Calculated properties

When Y2GeSi2 (space group Immm, No. 71) is calculated with vdW-DF3-opt1, the cell volume V (Z = 2) is 203.1 Å³.

When Bi2SrLi4 (space group R-3m, No. 166) is calculated with PET-MAD-S 1.6 (machine-learned potential), the conventional cell volume (hexagonal axes) is 516.1 Å³ and the number of formula units Z is 3.

When La2LiRbSe4 (space group Cmcm, No. 63) is calculated with r²SCAN+rVV10, the unit cell volume (32 atoms) is 961.0 Å³ and the volume per atom is 30.03 Å³.

We ran PBEsol on Rh2UGe2 (space group P4/nmm, No. 129) (remark: not the ground state) and found that its volume of the conventional unit cell (10 atoms) is 170.6 Å³.

When MnNbP2O6 (space group P-1) is calculated with r²SCAN+U+rVV10, the unit cell volume (Z = 8) is 984.0 Å³.

We ran HISS on WO3 (space group P6/mmm, No. 191) and found that its cell volume V is 41.21 Å³ and its number of formula units Z is 1.

We ran PBEsol on VRuPd2 (space group P4/mmm) and found that its volume of the conventional unit cell is 54.74 Å³ and its number of atoms in the cell is 4.

When Li3V2H2P4O16 (space group P1, No. 1) is calculated with r²SCAN+U, the unit cell volume is 275.9 Å³, the number of atoms in the cell is 27 and the volume per atom is 10.22 Å³.

We ran PBEsol on AlTaZrC (space group P-3m1, No. 164) and found that its unit cell volume is 123.8 Å³ and its number of formula units Z is 2.

When InScSi2O7 (space group C2, No. 5) is calculated with SevenNet-l3i5 (machine-learned potential), the unit cell volume (22 atoms) is 267.1 Å³.

When AlSc2LuO6 (space group R3, No. 146) is calculated with r²SCAN+D3(BJ)-ATM, the unit cell volume (hexagonal axes) is 336.5 Å³ and the number of atoms in the cell is 30.

When Mg2NbIn (space group P4/mmm) is calculated with r²SCAN+SOC, the unit cell volume (Z = 1) is 78.33 Å³.

We ran PBEsol on Ta3RuO8 (space group R-3, No. 148) and found that its unit cell volume (hexagonal axes) is 373.3 Å³, its number of formula units Z is 3 and its volume per atom is 10.37 Å³.

When GaYO3 (space group R-3c, No. 167) is calculated with HISS, the volume of the unit cell (hexagonal axes) is 323.4 Å³ and the number of atoms in the cell is 30.

When Ag3MnCa2Ge4 (space group C222, No. 21) is calculated with HSE06, the volume of the conventional unit cell is 410.1 Å³ and the number of formula units Z is 2.

When GaInCu2S4 (space group I-42m, No. 121) is calculated with r²SCAN+rVV10, the volume of the unit cell is 313.4 Å³ and the number of atoms in the cell is 16.